DFT results

orthorhombic BiTaO4
functional: r²SCAN
energy above hull: 0.0 meV/atom
cohesive energy: 6.03 eV/atom
density: 9.06 g/cm³
formation energy with spin-orbit coupling: -2.347 eV/atom
measured: BiTaO4 (phase not stated): density = 9.149 g/cm³ (from XRD lattice parameters)

Ge5Si2 (space group R3m), at 1.5 GPa
functional: PBEsol
hole mass (harmonic mean over directions): 0.089 m_e

TaTiW4Mo2 (space group P-4m2, #115)
functional: r2SCAN+D3(BJ)
density of states within about 0.2 eV of the Fermi level: 0.547 states/eV per atom

ZrSiSe/single-layer MoSSe (Se side down)
functional: r2SCAN+rVV10
unrelaxed work of separation: 0.296 J/m²
spacing: 3.461 Å
work function of the contact: 4.918 eV
change of vacuum level on adding the sheet: 0.788 eV

Sc3MnIn3Ge2 (space group P-62m, #189)
functional: r²SCAN
largest spin moment within a sphere: 3.35 μB

MgSn2O5 (space group Cmcm, #63), Cl on the O site, site 8f at 0 0.05 0.12, in the growth that favours it most
functional: r2SCAN with HSE06 band edges
remark: further charges may be stable
formation energy with Fermi level in mid gap: 0.40 eV

Y2(CN2)3 (space group C2/m, #12), Ca on the Y site
functional: r2SCAN with HSE06 band edges
remark: further charges may be stable
transition level above valence band (0/-1): 0.91 eV
transition level below conduction band (0/-1): 2.66 eV

MoWGe2Si2 (space group Amm2, #38)
functional: r²SCAN
density of states within about 0.4 eV of the Fermi level: 0.146 states/eV per atom
energy of mixing from WGeSi and MoGeSi in the Fmm2 structure: -1.867 meV/atom

K2CdO2 (space group Pbcn)
functional: r²SCAN
mean Bader basin volume (K): 20.1 Å³
mean Bader basin volume (Cd): 19.2 Å³
mean Bader basin volume (O): 18.0 Å³

Rb2Se2 (space group P-62m, #189), P on the Se site, site 2e at 0 0 0.3
functional: r2SCAN+rVV10 with HSE06 band edges
transition level above valence band (+1/0): 0.37 eV
transition level below conduction band (+1/0): 1.50 eV
transition level above valence band (0/-1): 1.55 eV
transition level below conduction band (0/-1): 0.33 eV

SrRhCu (space group Imma, #74)
functional: PBEsol+DMFT at 600 K with a fixed double counting
magnetic ions' share of the states at the poorer edge of the gap by DMFT, taken as 0 if there is no gap or a wide band sets it: 0.00 %

TaMnNi (space group Imma, #74)
functional: r²SCAN
states at Fermi level with spin-orbit coupling: 1.03 per eV per atom
cohesive energy with spin-orbit coupling: 5.28 eV/atom

In2TeO6 (space group P321), In on Te's site, site 1a at 0 0 0
functional: HSE06
transition level above valence band (-1/-2): 1.66 eV
transition level below conduction band (-1/-2): 1.42 eV
transition level above valence band (-2/-3): 2.24 eV
transition level below conduction band (-2/-3): 0.84 eV

BaPdO2 (space group P4/mmm, #123)
functional: r²SCAN
quadrupole coupling size (O): 10.2 MHz
highest NQR line (O): 3.05 MHz

TiAuIn2 (space group P4/mmm, #123)
functional: r²SCAN
lowest optical phonon at the zone centre (negative if imaginary): 56.31 cm⁻¹

β-Li3TaO4
functional: r²SCAN
electronic permittivity: 3.57
ionic permittivity: 13.8
refractive index: 1.89
birefringence: 0.108
reflectance below the gap: 0.095
electronic polarisability: 8.19 Å³ per formula unit